| Formula | Symmetry | Case | Functional | Remark | Result |
|---|---|---|---|---|---|
| Ir(111)/LaInO₃(100) (orthorhombic perovskite type) | - | - | r2SCAN+rVV10 | - | vertical distance across the interface 2.04 Å |
| ZrGa contact to ZnO(0001̄) | - | - | r2SCAN with HSE06 band edges | this method failed its lab check | n-type barrier height -0.37 eV; p-type barrier height 2.87 eV |
| V₂Se | P4/nmm | - | DFT (LDA) | - | density of states within about 0.2 eV of the Fermi energy 0.819 states/eV per atom |
| diamond-cubic Ge | Fd3̄m | substitutional In dopant, in the growth that favours it most | r2SCAN with HSE06 band edges | - | formation energy (charge 0, Fermi level at VBM) 0.80 eV; formation energy (charge -1, Fermi level at VBM) 0.86 eV |
| CaInPuBr₆ | P3̄1c | - | r2SCAN+rVV10 | - | μ_Pu 4.81 μ_B |
| In₇Te | Fm3̄m | +0.8% uniaxial strain along [111] | HSE12s+SOC | - | calculated electronic band gap 0.00 eV |
| Mg₄InGaP₂N₈ | Pm | - | r2SCAN+D3(BJ)-ATM | doubtful: it includes the strain energy of another functional's geometry | E_f -0.95 eV per atom |
| AlSCl | P3m1 | - | HSE06+D3 | - | calculated electronic band gap 4.95 eV |